Simulation summary

Crystal, Space group, lab value, Theory, Remark, Bulk elastic modulus [GPa]
TaTi3SiC2, Cmcm, -, PET-MAD-S 1.6 (machine-learned potential), -, 189
ThP4O12, P-1, -, DFT (r2SCAN), -, 50
BaOsRuO6, P312, -, DFT (PBEsol), doubtful, 97
Ta2Nb2Ru, I4/mmm, -, DFT (r2SCAN), -, 219
Zr3C2N, C2/c, -, DFT (r2SCAN), -, 242
zinc gallate, Imma, "ZnGa2O4 (spinel, Fd-3m): bulk modulus 233 GPa", DFT (r2SCAN), -, 205
Hf2Te11, C2/m, -, r2SCAN+D4, -, 22
Zr4GaSnC2, P-6m2, -, SevenNet-l3i5 (machine-learned potential), -, 128
SrLaPd2In4, Amm2, -, DFT (r2SCAN), -, 64
Fe2Co3Pt2Ni, Pmm2, -, EAM (force field), -, 225
Y2Ge3, Immm, -, DFT (r2SCAN), -, 80
LiYAg2Sb2, P-3m1, -, DFT (r2SCAN), -, 66
rock-salt dysprosium monosulfide, -, -, DFT (r2SCAN), -, 106
Bi2SeS2, R3m, -, r2SCAN+rVV10, -, 35
sodium trithiophosphate, Cmc2_1, -, DFT (r2SCAN), -, 30
LiLaCoAl2, P4/mmm, -, DFT (PBEsol), -, 73